Simulation summary

C7H13CoN6 in P21/m by r²SCAN+rVV10 => effective electron mass at 9° to the a direction 4.0 m0, m_e* (9° from c*) 9.8 m0, electron effective mass along the b axis 19 m0
trigonal NaAgPtF₆ in P3̄1c by r²SCAN+SOC => VB spin splitting 0.00 meV, valence-band linear Rashba/Dresselhaus spin-splitting coefficient 0.00 eV Å, magnitude of the conduction-band spin splitting 0.00 meV, conduction-band spin-splitting coefficient α 0.00 eV Å
tetragonal Ba₂InO₃F(100) surface in P4/nmm by band alignment in G0W0 (on r²SCAN's bands) => E_vac − E_VBM at the G0W0 level 4.98 eV, surface electron affinity from one-shot GW 0.66 eV
orthorhombic Mg₁₄CoAlO₁₆ in Pmmm by r²SCAN+U => magnitude of C_Q(Al) 13.5 MHz, highest pure quadrupole resonance frequency of aluminum 3.69 MHz